First-principles data

According to r2SCAN, 413 MAX phase Ti4AlN3 has a conventional cell volume of 180.0 Å³, a number of formula units Z of 2 and a volume per atom of 11.25 Å³.
According to r2SCAN, K2ZnSnBi2 (No. 156) has a conventional cell volume of 230.0 Å³, a number of atoms in the cell of 6 and a volume per atom of 38.33 Å³.